Computed values

Te (tellurium) [Pm-3m, cubic]
functional: PET-OMAD-S (machine-learned potential)
unit cell volume: 31.12 Å³
number of atoms in the cell: 1

K12SiTe3F10 [Pmmm, orthorhombic]
functional: hybrid DFT (HSE06)
unit cell volume (26 atoms): 623.5 Å³

InAl3PSb3 [R3m, rhombohedral]
functional: DFT (LDA)
unit cell volume (hexagonal axes): 654.0 Å³
number of formula units Z: 3

Cs4SrHgF8 [P4/mbm]
functional: DFT (r2SCAN)
unit cell volume: 647.9 Å³
number of atoms in the cell: 28
volume per atom: 23.14 Å³

Mg15HgZn16S32 [I-4m2, tetragonal]
functional: r²SCANh
unit cell volume: 2707 Å³
number of atoms in the cell: 128

AuInSe2 [P3m1, trigonal]
functional: DFT (PBEsol)
unit cell volume (4 atoms): 110.1 Å³

ScGe2SbSe5 [P3m1, trigonal]
functional: r²SCAN+rVV10
unit cell volume: 224.6 Å³
number of atoms in the cell: 9

ZrHf3C4 [Cmmm]
functional: SOGGA
unit cell volume: 196.2 Å³
number of formula units Z: 2
volume per atom: 12.27 Å³

BaZrO3 (barium zirconium oxide) [I4/mcm, tetragonal]
functional: WC
unit cell volume (Z = 4): 292.8 Å³

Pb3Ru2O7 [I4/mmm, tetragonal]
functional: SevenNet-0 (machine-learned potential)
unit cell volume (Z = 2): 333.0 Å³
volume per atom: 13.87 Å³

NaLiFe2P2 [P4mm, tetragonal]
functional: DFT (PBEsol)
unit cell volume: 88.40 Å³
number of formula units Z: 1

Sr3Nb2TiO9 [P-3m1, trigonal]
functional: DFT (PBEsol)
unit cell volume (Z = 1): 188.9 Å³